Calculated properties

Q: What does r²SCAN+D4 give for hafnium iridium telluride (HfIr3Te2) in #164?
A: The net spin moment is 0.00 Bohr magnetons per atom.

Q: What does r²SCAN+rVV10 give for Sb2SiSe7 in #2?
A: The net spin moment is 0.00 Bohr magnetons per atom.